With WC, we obtain for the (110) surface of Ti4NiZn in P4/mmm (8.4 Å film) a net magnetic moment μ of 0.27 μB/atom.

With r²SCAN, we obtain for cubic EuPb3 in Pm-3m a net magnetic moment μ of 0.00 μB/atom.

Calculations on Mg3VAu12 in P4/mmm with r²SCAN yield a net magnetic moment μ of 0.00 μB/atom.

With r²SCAN, we obtain for cubic Y3Ga3Ti2O12 in Ia-3d (remark: the magnetic order is undecided) a net magnetic moment μ of 0.03 μB/atom.

With r2SCAN+rVV10, we obtain for triclinic C14H14MnN10 in P-1 a net magnetic moment μ of 0.00 μB/atom.

Calculations on rhombohedral NiCu2Mn2O6 in R3 with HSE06 yield a net magnetic moment μ of 0.18 μB/atom.

Calculations on tetragonal YbAgS2 in I41/amd with r²SCAN yield a net magnetic moment μ of 0.17 μB/atom.

With r2SCAN+U, we obtain for monoclinic La3PuO6Cl3 in P21 a net magnetic moment μ of 0.15 μB/atom.

Calculations on cubic Sr12MgAg6 in Im-3 with r²SCAN yield a net magnetic moment μ of 0.01 μB/atom.

Calculations on rhombohedral Be4CN in R-3m with r²SCAN yield a net magnetic moment μ of 0.00 μB/atom.

Calculations on monoclinic Na2VF5 in C2/c with r2SCAN+U yield a net magnetic moment μ of 0.00 μB/atom.

With r²SCAN, we obtain for monoclinic samarium(III) iodate in P21/c (remark: 4f moments left out) a net magnetic moment μ of 0.00 μB/atom.